At the r2SCAN level, Ce3Os (Pnma) shows a states at the Fermi level of 1.74 per eV per atom.
At the r2SCAN + spin-orbit coupling level, holes in In3HfF7 (Cm) shows a highest power factor over relaxation time (300 K) of 17 ×10¹⁰ W/(m K² s), a highest power factor over relaxation time (600 K) of 30 ×10¹⁰ W/(m K² s) and a highest power factor over relaxation time (900 K) of 37 ×10¹⁰ W/(m K² s).
According to HSE06 + spin-orbit coupling, conduction electrons in La3ZnAlS7 (No. 173) has a Seebeck coefficient at 600 K (doping 1e+18 per cm³) of -651 μV/K, a Seebeck coefficient at 600 K (doping 1e+19 per cm³) of -453 μV/K, a Seebeck coefficient at 600 K (doping 1e+20 per cm³) of -256 μV/K and a Seebeck coefficient at 600 K (doping 1e+21 per cm³) of -78 μV/K.
According to PBEsol, La2ON (No. 166) (wavelength: 633, thickness: 10) has a redness a* of 34, a yellowness b* of -21, a chroma C* of 40, a share of sunlight that a flat surface absorbs of 41 %, a transmittance of daylight through a film 10 nm thick of 92 % and a width of the hyperbolic range of photon energy of 0.00 eV.
At the HSE06 level, RbNa2MnS4 (I-42m) shows a calculated band gap of 1.9 eV.
According to HSE06, the (01-12) surface plane of Zn2Fe3RhO8 (No. 166) (terminated by a half layer of Zn over 2 O, from the bulk band edges) has a surface ionization energy of 6.1 eV.
According to r2SCAN, Ta3Nb2W (No. 11) has an energy of formation of 0.0 eV per atom.
At the RPBE level, the (101) surface plane of CaMgPd (No. 62) shows an adsorption energy of O by RPBE of -1.96 eV, an adsorption energy of C by RPBE of 3.25 eV and an adsorption energy of C less that of O by RPBE of 5.208 eV.
According to PBEsol, Sc2TiO (No. 194) ((0001) biaxial strain, ε = -1%) has a volume of 15 Å³ per atom.
At the an estimate of Ce³⁺'s light (r2SCAN+U ΔSCF and a learned potential's force constants) level, CaMgGeO4 olivine shows an estimated Stokes shift of Ce³⁺ of 0.42 eV and an estimated width of each of Ce³⁺'s two emission bands at 300 K of 275 meV.
According to LDA, Ti2Ni (No. 139) (fixed Ti2Pd cell) has a lowest optical phonon at the zone centre (negative if imaginary) of 142.6 cm⁻¹.
At the r2SCAN + spin-orbit coupling level, mobile holes (h⁺) in Zn3InAlO6 (No. 160) shows a Seebeck coefficient at 600 K (doping 1e+18 per cm³) of 698 μV/K, a Seebeck coefficient at 600 K (doping 1e+19 per cm³) of 500 μV/K, a Seebeck coefficient at 600 K (doping 1e+20 per cm³) of 302 μV/K and a Seebeck coefficient at 600 K (doping 1e+21 per cm³) of 113 μV/K.
At the PBEsol level, As on the O site (site 1 of 4) in MgNiP2O7 (No. 5) (substitution level 1/21) shows a substitution energy of 7.0 eV.
According to r2SCAN shifted to the HSE06 gap, Sr6FeN5 (No. 193) has a calculated onset above band gap of 0.00 eV, an onset of direct absorption at 10 per μm of 1.27 eV, a direct absorption at 589 nm of 3.2 per μm and an efficiency of an ideal solar cell 0.5 μm thick by direct absorption of 30.1 %.
At the r2SCAN+rVV10 level, a Pd3S(001)/monoclinic Al2O3(100) junction shows a shortest distance across of 2.26 Å.
According to Meep, on r2SCAN+D4, hafnium(IV) telluride (No. 166) has a wire-grid extinction ratio at 248 nm of 35.3 dB and a wire-grid transmittance at 248 nm of 43 %.
At the r2SCAN level, LaScTcO6 (No. 5) shows a nearest neighbours (Tc–O) of 1.79 Å, a nearest neighbours (Sc–O) of 2.04 Å and a nearest neighbours (La–O) of 2.38 Å.
According to r2SCAN+rVV10 shifted to the HSE06 gap, C17H12Cl2N2O2Pb (No. 2) has a refractive index at long wavelengths of 1.85, an electronic permittivity of 3.41, a refractive index at 589 nm of 1.91, a birefringence at long wavelengths of 0.216, a birefringence at 589 nm of 0.251 and a Abbe number of 19.
According to r2SCAN with HSE06 band edges, a N-site vacancy in Ca4GeN4 (No. 14) (4e (0.09, 0.75, 0.51)) (remark: further charges may be stable) has a transition level above valence band (+3/+2) of 0.47 eV, a transition level below conduction band (+3/+2) of 1.99 eV, a transition level above valence band (+2/+1) of 0.83 eV, a transition level below conduction band (+2/+1) of 1.62 eV, a transition level above valence band (+1/0) of 2.43 eV and a transition level below conduction band (+1/0) of 0.02 eV.
At the r2SCAN+rVV10 level, Fr2B2S5 (Cmcm) shows an electron density of states mass of 1.9 m_e, an effective density of conduction states at 300 K of 6.5e+19 per cm³, a distance to the next conduction band of 0.02 eV, a hole mass of 1.5 m_e, a hole density of states mass of 1.7 m_e and an effective density of valence states at 300 K of 5.6e+19 per cm³.
At the r2SCAN level, Mg2Pd9Ag (No. 123) (remark: metallic, and in good metals electrons carry most of the heat) shows a bulk over shear modulus of 3.42, a longitudinal sound speed of 4.53 km/s, a transverse sound speed of 2.08 km/s, a mean sound speed of 2.34 km/s, a Debye temperature of 281 K and a minimum lattice thermal conductivity of 0.79 W/(m K).
At the r2SCAN level, the (11-20) surface plane of Ag3Cu4 (No. 166) (t_film = 6.8 Å) shows a surface energy of 1.2 J/m².
At the r2SCAN level, Sr2Cu(PO4)2 (No. 12) shows an electron density of states mass of 11 m_e, an effective density of conduction states at 300 K of 8.8e+20 per cm³, a distance to the next conduction band of its spin of 2.84 eV, a hole mass of 9.5 m_e, a hole density of states mass of 9.6 m_e and an effective density of valence states at 300 K of 7.5e+20 per cm³.
At the r2SCAN level, Cd3O2S (No. 9) (at 300 kelvin) shows a cubic forces at classical thermal displacements percent of harmonic of 25, a four phonon percent of heat carrying phonons scattering of 16 and a tunnelling percent of conductivity of 4.